Ag₂VO₂(AsO₄) (P1̄) | r2SCAN | formation energy: -1.42 eV/atom
Ba₃Np₂VO₉ (Cc) | r2SCAN+U | volume: 15.4 Å³/atom
ordered Ga₀.₂Al₀.₈Sb (Imm2), aluminum self-interstitial | HSE06 (remark: further charges may be stable) | transition level above valence band (+1/0): 1.58 eV | transition level below conduction band (+1/0): 0.02 eV
Zr3TlN (Pm-3m), (100) surface | r2SCAN | surface energy: 1.40 J/m2
I-42m Zr3GeO8(001) on F-43m BeS(110) | r2SCAN+rVV10 with HSE06 band edges | valence offset (film less substrate): -2.76 eV | conduction offset (film less substrate): -1.12 eV
Cs₄IrO₅ (I4) | r2SCAN | electron density of states mass: 3.6 m_e | effective density of conduction states at 300 K: 1.7e+20 per cm³ | distance to the next conduction band of its spin: 0.03 eV | hole mass: 31 m_e | hole density of states mass: 18 m_e | effective density of valence states at 300 K: 2e+21 per cm³
HoCd₃ (Cmcm) | r2SCAN | reflectance (450 nm): 53 % | reflectance (550 nm): 59 % | reflectance (633 nm): 62 % | reflectance (650 nm): 63 %
Rb₂Ag₂ZrS₄ (C222) | r2SCAN+rVV10 | electron mass (along b): 0.39 m_e | electron mass (along a): 0.41 m_e | electron mass (along c): 0.51 m_e
Ba₃Te (R3̄m) | r2SCAN+rVV10 | magnetic moment: 0.00 μB/atom
SmIrSb (Pnma) | r2SCAN | elastic constant (C11): 182 GPa | elastic constant (C12): 75.7 GPa | elastic constant (C13): 84.8 GPa | elastic constant (C22): 213 GPa | elastic constant (C23): 136 GPa | elastic constant (C33): 207 GPa
ordered SrRu₂SiAs₀.₅P₀.₅ (Amm2), -3% uniaxial strain along [010] | AM05 (remark: doubtful) | energy relative to the unstrained cell: 13.27 meV/atom
Zn₂SnSe₄ (I4̄), nitrogen replacing selenium, in the growth that favours it most | r2SCAN+rVV10 with HSE06 band edges (remark: further charges may be stable) | formation energy with Fermi level at valence band top (charge 0): 3.43 eV | formation energy with Fermi level at valence band top (charge -1): 4.12 eV
K3AlF6 (Fm-3m) | r2SCAN | distance to the next valence band: 0.00 eV
TaSi₄C₅ (P3m1) | r2SCAN | formation energy: -0.19 eV/atom
Co₃Pt₄Sb (I4/mmm) | r2SCAN | largest atomic moment: 2.26 μB | magnetisation: 0.00 T | size of the spin polarisation at Fermi level: 0.00 % | lead of parallel spins over the best other order: -25 meV per magnetic atom
CoCuInBi(0 1 0) (Pmc2₁), 16.4 Å film | HSE06 | calculated band gap: 0.00 eV